{"formula": "Co2Ti (α cF24, Fd-3m, Z = 8)", "source": "measured", "cell volume V [Å³]": 300.8}